Simulation summary

r²SCAN gives Zr4CuSnC2 (P-6m2) a real part of the dielectric constant at a wavelength of 633 nm of 6.7 and an imaginary relative permittivity (2nk) at 633 nm of 16.
r²SCAN gives Sr2CaZn6 (P6/mmm) an elastic constant C11 of 71.8 GPa, an elastic constant C12 of 41.7 GPa, an elastic constant C13 of 30.4 GPa, an elastic constant C33 of 39.9 GPa and an elastic constant C44 of 20.8 GPa.
r²SCAN predicts that La3Pt4Ge4 (Immm) has a volumetric mass density of 10.5 g cm⁻³.
r2SCAN with spin–orbit coupling predicts that SrAu2O2 (I4_1/amd) has a SOC-induced valence-band spin splitting of 0.00 meV, a k-linear spin-splitting coefficient of the valence band of 0.00 eV Å, a spin-splitting energy ΔE (CB) of 0.00 meV and a spin-splitting strength α in the conduction band of 0.00 eV Å.
r2SCAN+rVV10 gives InSn2Se3 (Immm) a D(E_F) of 0.23 per eV per atom.
r2SCAN+rVV10 predicts that C16H12N2O4PbS (P-1) has a S 3p orbital occupancy per atom of 4.0 and a normalized first moment of the occupied S 3p projected density of states about the VBM of -2.18 eV.
r²SCAN predicts that V3In2Sn5 (P4/mbm) has a theoretical energy band gap of 0.00 eV.
r²SCAN predicts that In2Si2O7 (indium disilicate) (C2/m) has a hole Fröhlich polaron binding energy of 463 meV and an electron Fröhlich polaron binding energy of 120 meV.
r²SCAN gives Sc2Zn3In3 (Pmmm) a D(E_F) of 0.42 per eV per atom.
r2SCAN with HSE06 band edges gives Ti2Pd3 on 3C-SiC(001) (remark: this method failed its lab check) an E_c − E_F at the interface of 0.68 eV and an E_F − E_v at the interface of 1.55 eV.
r2SCAN+rVV10 gives the PtCoO2(0001)/GeAsSe(001) interface (remark: this method failed a lab check: work of separation) an interfacial work of separation of 2.82 J m⁻².
r²SCAN gives Ba2PbB6O12 (R-3c) a static dielectric constant κ of 10.4.
v2-sregTM gives the (101) Nb2Cu surface (I4/mcm) (13.3 Å film) a near-Fermi-level density of states (DOS, window half-width ≈ 0.2 eV) of 1.137 states/eV per atom.
r²SCAN gives LaNiRhSnP (P4/nmm) an interband ε_2 at 3 eV of 13 and an interband ε_2 at 5 eV of 10.
r²SCAN predicts that Ta3WMo (C2/m) has a cell volume per atom of 17.0 Å³/atom.
r²SCAN gives PbRuF6 (P-1) a Pb 6s orbital occupancy per atom of 1.9, a normalized first moment of the occupied Pb 6s projected density of states about the VBM of -6.30 eV, a Pb 6p orbital occupancy per atom of 0.6, a normalized first moment of the occupied Pb 6p projected density of states about the VBM of -5.60 eV, a Ru 4d orbital occupancy per atom of 5.6 and a normalized first moment of the occupied Ru 4d projected density of states about the VBM of -4.14 eV.